compound  space group  functional  remark  result
Ca₂SF₂  I4/mmm  PBEsol  doubtful: it relaxed to a cell whose proportions differ from the given one's by over 8%  conventional cell volume 161.8 Å³; number of atoms in the cell 10
Cd₄SeSPo₂  I4̄  optB88-vdW  -  unit-cell volume 539.9 Å³; number of formula units Z 2
CaY2InC  P4/mmm  OFR2  -  unit-cell volume (Z = 1) 119.2 Å³; volume per atom 23.85 Å³
quartz-type germanium(IV) oxide  -  r2SCAN  -  cell volume V (9 atoms) 122.3 Å³; volume per atom 13.59 Å³
Ni₃In  I4/mmm  PBEsol  -  volume of the conventional unit cell 99.75 Å³; number of atoms in the cell 8
Hf₂Nb  P3̄m1  PBE  -  unit cell volume (Z = 2) 127.7 Å³; volume per atom 21.29 Å³
Ga₂AlN₃  Imm2  PBEsol  -  conventional cell volume 132.7 Å³; number of atoms in the cell 12
magnesium fluorotitanate  Fm3̄m  HSE06  -  volume of the unit cell 456.2 Å³; number of atoms in the cell 32; volume per atom 14.26 Å³
Mg₂CuSn  P4/mmm  PBEsol  -  unit cell volume (4 atoms) 76.40 Å³
MgIr₅B₄  Immm  r2SCAN  -  volume of the conventional unit cell 241.6 Å³; number of formula units Z 2
Ag₈PbMg₁₆CdGa₆S₃₂  P222  r²SCANh  -  unit-cell volume 1441 Å³; number of atoms in the cell 64
antifluorite sodium monosulfide  -  PBEsol  -  unit cell volume (12 atoms) 275.4 Å³
Au₃Ag₂Zn  Cmmm  r2SCAN  -  volume of the conventional unit cell 404.9 Å³; number of atoms in the cell 24
LiMgHfB₆  P6̄m2  r2SCAN  -  conventional cell volume 84.96 Å³; number of formula units Z 1; volume per atom 9.440 Å³
KSrMgIn  F4̄3m  PBEsol  -  unit cell volume 554.3 Å³; number of atoms in the cell 16
Th3Rh2B2C3  I4/mmm  r2SCAN  -  cell volume 306.0 Å³; number of atoms in the cell 20; volume per atom 15.30 Å³
V₅Al  Cmmm  HSE06  -  unit-cell volume (12 atoms) 161.0 Å³; volume per atom 13.42 Å³
Mn₂Ir₃Zn  P4/mmm  PBEsol  not the ground state  unit-cell volume 76.86 Å³; number of atoms in the cell 6
AgAu₂Cu₉  P3̄m1  MACE-MPA-0 (machine-learned potential)  -  conventional cell volume (12 atoms) 163.0 Å³
strontium dioxide  Pa3̄  r²SCAN+D3(BJ)  -  unit cell volume (12 atoms) 188.7 Å³
NaInS₂  I4̄2d  r²SCAN+rVV10  -  unit cell volume (16 atoms) 410.9 Å³; volume per atom 25.68 Å³
calcium zinc oxysulfide  P6₃mc  PBEsol  -  unit-cell volume (8 atoms) 135.3 Å³
CaGa₄O₇  C2/c  PET-OMat-S+D3(BJ) (machine-learned potential)  -  unit cell volume 661.3 Å³; number of formula units Z 4
zinc monoxide  -  PBE+D3(BJ)  -  volume of the unit cell (Z = 2) 48.57 Å³
HfMoN₂  P6̄m2  PBE  -  cell volume (Z = 1) 50.98 Å³
Hg₂ZnS₃  Cmc2₁  r2SCAN  -  unit-cell volume 566.9 Å³; number of formula units Z 4
CaMgGe  F4̄3m  PET-OMAD-S (machine-learned potential)  -  volume of the conventional unit cell 303.1 Å³; number of formula units Z 4
Sc₄S₃  Cmmm  r²SCAN+rVV10  -  cell volume V 265.7 Å³; number of atoms in the cell 14
Cs₃Mn₄Fe₂Sb₆  C2/m  r2SCAN  -  unit cell volume (Z = 2) 930.0 Å³; volume per atom 31.00 Å³
Si13F42  Pm  HSE06  -  unit cell volume (Z = 1) 1099 Å³
In₂PBr  Ima2  LDA  -  unit cell volume 413.4 Å³; number of formula units Z 4
HfCr₉  P4/mmm  r²SCAN+rVV10  -  volume of the conventional unit cell (10 atoms) 137.1 Å³; volume per atom 13.71 Å³